BiGeSbTe4 (space group R3m, #160), freestanding sheet, 1 layer
functional: rVV10
cleavage energy Ecl: 0.45 J m-2

ClO2U (space group P21/m, #11)
functional: r²SCAN+rVV10
D_calc: 7.71 g/cm3
crystal binding energy relative to isolated atoms: 6.31 eV/atom

InAlO3 (space group R3m), +1.2% biaxial strain in the (0001) plane
functional: PW91
electron band mass: 0.24 m_0

RbCu4Se3 (space group P4/mmm)
functional: r2SCAN
D_calc: 5.95 g/cm3
decomposition energy (negative if stable): 11 meV atom⁻¹
density of states at the Fermi energy: 0.39 per eV per atom